{"formula": "monoclinic Rb3La2AcSe6", "sg": "C2/m", "xc": "r2SCAN+rVV10", "electron effective mass m* [m_e]": 0.62}
{"formula": "Sr4Hf3O10", "sg": "I4/mmm", "case": "+1% biaxial strain in the (110) plane", "xc": "DFT (PBEsol)", "electron effective mass m* [m_e]": 0.49}
{"formula": "cubic Rb2LuCuCl6", "sg": "Fm-3m", "xc": "r2SCAN+rVV10", "electron effective mass m* [m_e]": 0.36}
{"formula": "monoclinic Dy5Mo2O12", "sg": "C2", "xc": "r2SCAN+U", "electron effective mass m* [m_e]": 3.10}
{"formula": "monoclinic Sn7GeAs8Se8", "sg": "P2", "xc": "rVV10", "remark": "doubtful", "electron effective mass m* [m_e]": 0.34}
{"formula": "orthorhombic SrAg2GeS4", "sg": "Pmn21", "xc": "DFT (r2SCAN)", "electron effective mass m* [m_e]": 0.23}
{"formula": "orthorhombic Cr5Al", "sg": "Cmmm", "xc": "DFT (r2SCAN)", "electron effective mass m* [m_e]": 0.86}
{"formula": "KInCl2", "sg": "P4/mmm", "xc": "r2SCAN+rVV10", "electron effective mass m* [m_e]": 0.35}
{"formula": "orthorhombic CsAgThS3", "sg": "Cmcm", "xc": "r2SCAN+rVV10", "electron effective mass m* [m_e]": 1.40}
{"formula": "triclinic C20H18I2N2O6Pd", "sg": "P-1", "xc": "r2SCAN+rVV10", "electron effective mass m* [m_e]": 3.40}
{"formula": "tetragonal Bi2WO6 (bismuth tungsten oxide)", "sg": "P42/mnm", "xc": "DFT (r2SCAN)", "electron effective mass m* [m_e]": 0.62}
{"formula": "rhombohedral NaBrF2", "sg": "R-3m", "xc": "DFT (PBEsol)", "electron effective mass m* [m_e]": 0.82}
{"formula": "rhombohedral CsRb2KAu4", "sg": "R-3m", "xc": "DFT (r2SCAN)", "electron effective mass m* [m_e]": 0.27}
{"formula": "C14H17NO2S3", "sg": "P-1", "xc": "r2SCAN+rVV10", "electron effective mass m* [m_e]": 18.00}
{"formula": "monoclinic SO3 (sulfuric anhydride)", "sg": "P21/c", "xc": "r2SCAN+rVV10", "electron effective mass m* [m_e]": 0.81}
{"formula": "trigonal Pb2Sb2Te5", "sg": "P-3m1", "xc": "r2SCAN+rVV10", "electron effective mass m* [m_e]": 0.28}
{"formula": "monoclinic Sr2Bi2O5", "sg": "P21/c", "xc": "DFT (r2SCAN)", "electron effective mass m* [m_e]": 0.96}
{"formula": "KTlReBr6", "sg": "P-31c", "xc": "r2SCAN+rVV10", "electron effective mass m* [m_e]": 7.30}
{"formula": "Ba3As2S7", "sg": "C2/c", "xc": "r2SCAN+rVV10", "electron effective mass m* [m_e]": 2.30}
{"formula": "monoclinic BaAs3", "sg": "P21/c", "xc": "hybrid DFT (HSE06)", "electron effective mass m* [m_e]": 0.57}
{"formula": "hexagonal Ca3AsP2", "sg": "P-62m", "xc": "r2SCAN+rVV10", "electron effective mass m* [m_e]": 0.32}
{"formula": "monoclinic Na2CaHfS4", "sg": "P2/m", "xc": "DFT (r2SCAN)", "electron effective mass m* [m_e]": 0.63}
{"formula": "Cs2Ag2US4", "sg": "C2/m", "xc": "r2SCAN+rVV10", "electron effective mass m* [m_e]": 3.50}
{"formula": "Nd(HSeO3)(SeO3)·2H2O", "sg": "P212121", "xc": "r2SCAN+rVV10", "electron effective mass m* [m_e]": 3.40}